First-principles data

LaNbMnGe2 in #119 was studied in DFT-r2SCAN, where its first-neighbor distance r(Mn–Ge) equals 2.63 Å, its first-neighbor distance r(Nb–Ge) equals 2.63 Å and its first-neighbor distance r(La–Ge) equals 3.23 Å. Fe3Co4Al in P4/mmm was studied in DFT-r2SCAN, where its first-neighbor distance r(Fe–Co) equals 2.44 Å and its first-neighbor distance r(Co–Al) equals 2.48 Å. K2MgCdAs2 in #115 was studied in r2SCAN+rVV10, where its first-neighbor distance r(Cd–As) equals 2.75 Å, its first-neighbor distance r(Mg–As) equals 2.75 Å and its first-neighbor distance r(K–As) equals 3.42 Å. Within r2SCAN+rVV10, C10H8N4S in #154 is found to have a first-neighbor distance r(C–H) of 1.08 Å, a first-neighbor distance r(C–N) of 1.31 Å, a shortest C–C bond length of 1.37 Å and a first-neighbor distance r(C–S) of 1.70 Å. FeTaTe5 in #63 was studied in r2SCAN+rVV10, where its first-neighbor distance r(Fe–Te) equals 2.60 Å and its first-neighbor distance r(Ta–Te) equals 2.80 Å. Ag6GaSn in #123 was studied in DFT-r2SCAN, where its shortest Ag–Ag bond length equals 2.88 Å, its first-neighbor distance r(Ag–Ga) equals 2.88 Å and its first-neighbor distance r(Ag–Sn) equals 2.93 Å. Ba2Au6GeSi in #12 was studied in DFT-r2SCAN, where its first-neighbor distance r(Au–Si) equals 2.44 Å, its first-neighbor distance r(Au–Ge) equals 2.60 Å and its first-neighbor distance r(Ba–Au) equals 3.55 Å. Within r2SCAN+rVV10, C6H4PbS2 in #14 is found to have a first-neighbor distance r(C–H) of 1.08 Å, a shortest C–C bond length of 1.39 Å, a first-neighbor distance r(C–S) of 1.77 Å and a first-neighbor distance r(Pb–S) of 2.85 Å. Within r2SCAN+rVV10, Rb2Ca2BiP in #99 is found to have a first-neighbor distance r(Ca–P) of 2.92 Å, a first-neighbor distance r(Ca–Bi) of 3.17 Å, a first-neighbor distance r(Rb–Bi) of 3.57 Å and a first-neighbor distance r(Rb–P) of 3.64 Å. Ba5Al5Bi in #187 was studied in DFT-r2SCAN, where its shortest Al–Al bond length equals 2.73 Å, its first-neighbor distance r(Ba–Al) equals 3.51 Å and its first-neighbor distance r(Ba–Bi) equals 3.51 Å. Fr2NaLaCl6 in #225 was studied in r2SCAN+rVV10, where its first-neighbor distance r(Na–Cl) equals 2.71 Å, its first-neighbor distance r(La–Cl) equals 2.76 Å and its first-neighbor distance r(Fr–Cl) equals 3.87 Å. LaNi2Ga3 in P6/mmm was studied in DFT-r2SCAN, where its first-neighbor distance r(Ni–Ga) equals 2.53 Å and its first-neighbor distance r(La–Ni) equals 3.07 Å. VW2Cr in #123 was studied in DFT-r2SCAN, where its first-neighbor distance r(V–W) equals 2.63 Å and its first-neighbor distance r(W–Cr) equals 2.63 Å. Within r2SCAN+U, Rb2SrMnF6 in Fm-3m is found to have a first-neighbor distance r(Mn–F) of 2.11 Å, a first-neighbor distance r(Sr–F) of 2.36 Å and a first-neighbor distance r(Rb–F) of 3.16 Å. Within DFT-r2SCAN, PdIn in #12 is found to have a first-neighbor distance r(Pd–In) of 2.68 Å. In2Ga4O9 in #165 was studied in DFT-r2SCAN, where its first-neighbor distance r(Ga–O) equals 1.94 Å and its first-neighbor distance r(In–O) equals 2.09 Å. K2ScNp3O12 in #166 was studied in DFT-r2SCAN, where its first-neighbor distance r(Np–O) equals 1.92 Å, its first-neighbor distance r(Sc–O) equals 2.09 Å and its first-neighbor distance r(K–O) equals 3.09 Å. Within DFT-r2SCAN, HfNbNi2Si4 in #99 is found to have a first-neighbor distance r(Ni–Si) of 2.27 Å, a shortest Si–Si bond length of 2.54 Å, a first-neighbor distance r(Nb–Si) of 2.68 Å and a first-neighbor distance r(Hf–Si) of 2.73 Å. YB4 in #127 was studied in DFT-r2SCAN, where its shortest B–B bond length equals 1.63 Å and its first-neighbor distance r(Y–B) equals 2.73 Å. Rb3NaCe2S6 in C2/m was studied in r2SCAN+rVV10, where its first-neighbor distance r(Ce–S) equals 2.74 Å, its first-neighbor distance r(Na–S) equals 2.93 Å and its first-neighbor distance r(Rb–S) equals 3.22 Å. Tl3Co(NO2)6 in #202 was studied in r2SCAN+U, where its first-neighbor distance r(N–O) equals 1.24 Å, its first-neighbor distance r(Co–N) equals 1.95 Å and its first-neighbor distance r(Tl–O) equals 2.99 Å. Rb3CoAg2H9 in #166 was studied in DFT-r2SCAN, where its first-neighbor distance r(Co–H) equals 1.56 Å, its first-neighbor distance r(Ag–H) equals 1.94 Å and its first-neighbor distance r(Rb–H) equals 2.86 Å. UPu4O10 in I4/m was studied in r2SCAN+U, where its first-neighbor distance r(Pu–O) equals 2.34 Å and its first-neighbor distance r(U–O) equals 2.34 Å. Within DFT-r2SCAN, Pd13Ga2 in #2 is found to have a first-neighbor distance r(Pd–Ga) of 2.57 Å and a shortest Pd–Pd bond length of 2.68 Å.